Simulation summary

When Li2Ga intermetallic (Cmcm, orthorhombic) is calculated with DFT-r2SCAN, the unit cell volume is 183.0 Å³ and the number of formula units Z is 4.

We ran DFT (LDA) on PbTaNbO6 (lead tantalum niobium oxide) (Cm, monoclinic) and found that its unit cell volume is 258.1 Å³ and its number of atoms in the cell is 18.

When face-centered cubic Ir is calculated with DFT-PBE, the unit cell volume (4 atoms) is 58.08 Å³.

When LiSbTe2 (P-3m1, trigonal) is calculated with PET-MAD-S 1.6 (machine-learned potential), the unit-cell volume is 113.4 Å³ and the number of formula units Z is 1.

When TaV2N (tantalum vanadium nitride) (C2/m, monoclinic) is calculated with DFT-PBEsol, the volume of the unit cell (Z = 2) is 96.87 Å³.

We ran DFT (LDA) on BeGeAs2 (R3m, rhombohedral) and found that its volume of the unit cell (hexagonal axes) is 230.1 Å³ and its number of formula units Z is 3.

We ran r2SCAN+rVV10 on La4BiNSe2 (Cmcm) and found that its unit cell volume (32 atoms) is 929.0 Å³ and its volume per atom is 29.03 Å³.

We ran DFT-r2SCAN on LaCd3As3 (lanthanum cadmium arsenide) (Ama2, orthorhombic) and found that its conventional cell volume is 740.0 Å³, its number of atoms in the cell is 28 and its volume per atom is 26.43 Å³.